First-principles data

Compound, Space group, System, Theory, Remark, Result
BiAuCl6, P-1, -, r2SCAN+rVV10 shifted to the HSE06 gap, -, zero-frequency electronic refractive index 2.17; ion-clamped dielectric constant 4.69; RI at 589 nm 2.29; long-wavelength birefringence 0.370; birefringence at 589 nm 0.475; Abbe number Vd 10
Ni2PtGa, P4/mmm, -, r2SCAN, -, L* (CIELAB colour) 85; a* (CIELAB colour) 0.00; yellowness (b*) 3; CIELAB chroma C* 3
kyanite (Al2SiO5), "P-1, triclinic", -, r2SCAN, -, "exothermicity of the reaction with ice 0.26 eV per molecule; first-step gravimetric water uptake from ice, relative to the starting solid 11.1 %"
Rb2LiGaF6, Fm-3m, -, HSE06, -, calculated bandgap 8.85 eV
La2RhGe2, "C2/m, monoclinic", -, r2SCAN, -, bulk modulus B0 77 GPa
Zr3Au2Zn4, "C2/m, monoclinic", -, r2SCAN, -, D(EF) with spin-orbit interaction 0.59 per eV per atom
Rb2(OH)Br, "P2_1/m, monoclinic", "Ba_Rb, at (0.22, 0.25, 0.96) on a 2e lattice site", r2SCAN+rVV10 with HSE06 band edges, further charges may be stable, (+/0) charge transition level above the VBM 4.87 eV; donor ionization energy (+/0) 0.18 eV
Hf4NbRu5, "P4/mmm, tetragonal", -, r2SCAN, -, D(EF) 0.40 per eV per atom
C4H6FKN2O6S, "P-1, triclinic", -, r2SCAN and r2SCAN+rVV10, -, low-frequency dielectric constant 4.5
NbPt2, "Immm, orthorhombic", -, HSEsol, -, calculated bandgap 0.00 eV
NiRhCu2, "C2/m, monoclinic", -, r2SCAN, -, volume 11.9 Å³/atom
Y6BiP3Se2, "C2/m, monoclinic", -, r2SCAN, -, D(EF) with spin-orbit interaction 0.32 per eV per atom
Er2Cr2C3, C2/m, -, r2SCAN, -, shear modulus 82.8 GPa; Young modulus 212 GPa; Poisson's ratio 0.28; density 8.59 g/cm³; B 161 GPa; elastic anisotropy index Aᵁ 0.56
Ga3AlAs4, I-42m, -, HSEsol, -, ΔEf -0.49 eV atom⁻¹
LuScIn2N4, "I4/mmm, tetragonal", at 8 gigapascals, HSE06, -, lowest q = 0 optical phonon frequency ν_opt (minus sign if imaginary) 126.8 cm-1
AgHgAl2O4, "P-6m2, hexagonal", -, N12, -, volume 11.4 Å³/atom